With r2SCAN, we obtain for hexagonal TmCuAl (P6̄2m) a unit-cell volume (Z = 3) of 163.7 Å³.